PtHg2 (P4/mmm) was studied in HSEsol, where its unit cell volume equals 64.65 Å³ and its number of atoms in the cell equals 3.